DFT results

## Nb4C2AsS in P-6m2
r²SCAN results
energy above the convex hull: 22 meV per atom
cohesive energy per atom: 6.69 eV/atom
DOS at the Fermi level: 0.37 per eV per atom
bare Sommerfeld coefficient: 7.04 mJ/(mol K²)
ρ: 7.41 g/cm3

## NbVGaC in P-6m2
r²SCAN results
energy above the convex hull: 31 meV per atom
cohesive energy per atom: 5.95 eV/atom
DOS at the Fermi level: 0.46 per eV per atom
bare Sommerfeld coefficient: 4.36 mJ/(mol K²)
ρ: 7.11 g/cm3

## Hf28.7Ti4.7O66.7 glass
r2SCAN+rVV10 results
remark: a learned potential made the glass
vibrational entropy at 300 K: 2.38 k_B per atom
vibrational zero-point energy: 68.7 meV per atom

## MgLaCuP2 in P3m1
r²SCAN results
entropy at 298.15 K: 153.95 J/(mol K)

## GdCu4Ag in F-43m
r²SCAN results
heat capacity at constant volume (50 K): 53.4 J/(mol K)
heat capacity at constant volume (100 K): 108.0 J/(mol K)
heat capacity at constant volume (200 K): 136.8 J/(mol K)
heat capacity at constant volume (298 K): 143.4 J/(mol K)
heat capacity at constant volume (600 K): 148.2 J/(mol K)
heat capacity at constant volume (1000 K): 149.4 J/(mol K)

## Ba6Bi2IBr3 in C2/m
r2SCAN+rVV10 results
energy above the convex hull: 46 meV per atom
cohesive energy per atom: 3.75 eV/atom
DOS at the Fermi level: 0.40 per eV per atom
bare Sommerfeld coefficient: 11.4 mJ/(mol K²)
ρ: 5.50 g/cm3
spin-orbit-corrected formation energy per atom: -1.708 eV/atom

## Sr4Pd in Pm-3m
r²SCAN results
energy above the convex hull: 14 meV per atom
cohesive energy per atom: 2.54 eV/atom
DOS at the Fermi level: 0.68 per eV per atom
bare Sommerfeld coefficient: 8.05 mJ/(mol K²)
ρ: 3.33 g/cm3

## SrAsO3 in P1
r²SCAN results
S_vib(50 K): 15.5 J/(mol K)
S_vib(100 K): 42.5 J/(mol K)
S_vib(200 K): 89.0 J/(mol K)
S_vib(298 K): 125.0 J/(mol K)
S_vib(600 K): 200.0 J/(mol K)
S_vib(1000 K): 260.5 J/(mol K)

## MnPd5S in P4/mmm
r²SCAN results
energy above the convex hull: 0.0 meV per atom
cohesive energy per atom: 4.17 eV/atom
DOS at the Fermi level: 0.39 per eV per atom
bare Sommerfeld coefficient: 6.37 mJ/(mol K²)
ρ: 9.68 g/cm3

## Hf5TiS6 in P-62m
PBEsol+DMFT results
linear specific heat coefficient γ: 2.11 mJ/(mol K²)

## dysprosium orthoaluminate perovskite (DyAlO3)
r²SCAN results
heat capacity at constant volume (50 K): 11.0 J/(mol K)
heat capacity at constant volume (100 K): 30.0 J/(mol K)
heat capacity at constant volume (200 K): 67.5 J/(mol K)
heat capacity at constant volume (298 K): 90.0 J/(mol K)
heat capacity at constant volume (600 K): 114.0 J/(mol K)
heat capacity at constant volume (1000 K): 120.5 J/(mol K)

## ScCoSi in P4/nmm
PBEsol+DMFT results
linear specific heat coefficient γ: 5.328 mJ/(mol K²)

## TaPd9Ga2 in P4/mmm
r²SCAN results
energy above the convex hull: 10 meV per atom
cohesive energy per atom: 4.73 eV/atom
DOS at the Fermi level: 0.37 per eV per atom
bare Sommerfeld coefficient: 10.4 mJ/(mol K²)
ρ: 11.9 g/cm3
spin-orbit-corrected formation energy per atom: -0.512 eV/atom

## Ti6IrCu in I4/mmm
PBEsol+DMFT results
linear specific heat coefficient γ: 26.336 mJ/(mol K²)

## Ca3LaMn4O12 in Pm
r2SCAN+U results
energy above the convex hull: 6 meV per atom
DOS at the Fermi level: 0.11 per eV per atom
bare Sommerfeld coefficient: 5.2 mJ/(mol K²)
ρ: 5.15 g/cm3

## MgCdSe2 in Pc
r2SCAN+rVV10 results
S_vib(50 K): 26.4 J/(mol K)
S_vib(100 K): 62.4 J/(mol K)
S_vib(200 K): 117.2 J/(mol K)
S_vib(298 K): 153.6 J/(mol K)
S_vib(600 K): 221.6 J/(mol K)
S_vib(1000 K): 272.0 J/(mol K)